MgAl2O4 (space group Cmcm), electrons | HSE06+SOC | thermoelectric power (TEP) at 600 K with doping of 1e+18 per cubic centimetre: -457 μV/K | thermoelectric power (TEP) at 600 K with doping of 1e+19 per cubic centimetre: -262 μV/K | thermoelectric power (TEP) at 600 K with doping of 1e+20 per cubic centimetre: -99 μV/K
NiCo₃Ge₈ (space group C2), neutral missing Ge atom (v_Ge) (site 2 of 4), periodic cell with 36 atoms | HSE06 | DOS near EF (about ±0.4 eV): 0.288 states/eV per atom
Si₃C (space group P4̄m2) | r2SCAN | formation enthalpy: 0.26 eV atom⁻¹
Pd₂Ni₅(110) slab (space group Ibam) | r2SCAN (remark: on (110), next to Ni and Pd) | r2SCAN dissociative adsorption energy of H₂O (adjacent fragments): -0.60 eV
IrFe₃ (space group Pmmn) | WC | DOS near EF (about ±0.2 eV): 1.237 states/eV per atom | highest spin moment of any atom: 0.000 μB
Pd₄BaSi₂ (space group P4₂/mnm) | r2SCAN (remark: metallic, and in good metals electrons carry most of the heat) | ratio of bulk to shear moduli (K/G): 2.95 | vl: 4.47 km s⁻¹ | S-wave velocity VS: 2.16 km s⁻¹ | average acoustic velocity: 2.43 km s⁻¹ | Debye temperature TD: 277 K | κL,min: 0.72 W m-1 K-1
CuSrAs (space group P6₃/mmc), temperature: 300 K | r2SCAN | κL along a: 6.0 W m-1 K-1 | κ_lat (b axis): 6.0 W m-1 K-1 | c-axis lattice thermal conductivity: 4.2 W m-1 K-1
wurtz-stannite SnCdLi₂S₄, small hole polaron | r2SCAN | trapping energy E_trap: 0.11 eV | level energy relative to the VBM (E − E_VBM): 0.77 eV | structural distortion energy ΔE_dist: 0.66 eV